| Crystal | Symmetry | Method | Total magnetic moment per formula unit [μB] |
|---|---|---|---|
| Ta3Os5 | P4/mmm, No. 123 | GGA-PBE | 0.00 |
| Ba2Sn2Bi | Immm, No. 71 | r²SCAN | 0.00 |
| SrSnGeSe3S | Ama2, No. 40 | r2SCAN+rVV10 | 0.00 |
| alpha-manganese molybdate | C2/m, No. 12 | r2SCANh | 0.00 |
| Zr4GaC3 | P63/mmc | GGA-PBEsol | 0.00 |
| TiMoCo2Si2 | Pmn21 | r²SCAN | 0.00 |
| Al2VBr8 | C2/c, No. 15 | r2SCAN+U+rVV10 | 0.00 |
| Na6BiTeF | F-43m, No. 216 | r²SCAN | 0.00 |